Computed values

We ran r²SCAN on corundum-type diindium trioxide in R-3c and found that its average static dielectric constant is 11.9, its mean polar optical phonon energy is 68 meV and its average phonon energy is 41 meV.

We ran r²SCAN on gamma-dicalcium germanate and found that its average static dielectric constant is 7.8, its mean polar optical phonon energy is 66 meV and its average phonon energy is 44 meV.